* amorphous Ge33Si19Se48: HSE06 hybrid DFT (remark: a learned potential made the glass) calculated band gap Eg excluding band-tail states 1.889 eV
* amorphous germanium-silicon-tellurium-selenium (29 at.% Ge, 9 at.% Si, 47.7 at.% Te and 14.3 at.% Se): HSE06 hybrid DFT (remark: a learned potential made the glass) calculated band gap Eg excluding band-tail states 1.471 eV